First-principles data

- Y2ScZr3N6 (space group C2/m): r2SCAN distance to the convex hull 21 meV per atom, cohesive energy 6.84 eV per atom, density of states at the Fermi energy 0.24 per eV per atom, bare Sommerfeld coefficient 7.0 mJ/(mol K²), mass per unit volume 6.33 g/cm³
- Ta4Nb5Ru (space group P4/mmm): r2SCAN distance to the convex hull 60 meV per atom, cohesive energy 7.12 eV per atom, density of states at the Fermi energy 1.02 per eV per atom, bare Sommerfeld coefficient 24.0 mJ/(mol K²), mass per unit volume 12.21 g/cm³, ΔE_f with SOC -0.090 eV per atom
- La8Ir4In (space group C2/m): r2SCAN distance to the convex hull 41 meV per atom, cohesive energy 5.47 eV per atom, density of states at the Fermi energy 0.80 per eV per atom, bare Sommerfeld coefficient 24.7 mJ/(mol K²), mass per unit volume 8.22 g/cm³, ΔE_f with SOC -0.650 eV per atom
- BaAg6Sn6 (space group Immm): r2SCAN distance to the convex hull 83 meV per atom, cohesive energy 3.07 eV per atom, density of states at the Fermi energy 0.32 per eV per atom, bare Sommerfeld coefficient 9.9 mJ/(mol K²), mass per unit volume 8.30 g/cm³, ΔE_f with SOC -0.085 eV per atom
- TlMnTiS3 (space group Cmcm): r2SCAN distance to the convex hull 59 meV per atom, cohesive energy 4.27 eV per atom, density of states at the Fermi energy 0.28 per eV per atom, bare Sommerfeld coefficient 3.96 mJ/(mol K²), mass per unit volume 5.31 g/cm³, ΔE_f with SOC -1.097 eV per atom
- WSi (space group P213): r2SCAN distance to the convex hull 78 meV per atom, cohesive energy 6.48 eV per atom, density of states at the Fermi energy 0.52 per eV per atom, bare Sommerfeld coefficient 2.46 mJ/(mol K²), mass per unit volume 12.26 g/cm³, ΔE_f with SOC -0.147 eV per atom
- Zr2O (space group P42/mnm): r2SCAN distance to the convex hull 58 meV per atom, cohesive energy 6.67 eV per atom, density of states at the Fermi energy 0.45 per eV per atom, bare Sommerfeld coefficient 3.15 mJ/(mol K²), mass per unit volume 6.85 g/cm³
- Ti5In2Sn (space group I4/mmm): r2SCAN distance to the convex hull 8 meV per atom, cohesive energy 4.23 eV per atom, density of states at the Fermi energy 0.60 per eV per atom, bare Sommerfeld coefficient 11.36 mJ/(mol K²), mass per unit volume 6.55 g/cm³, ΔE_f with SOC -0.298 eV per atom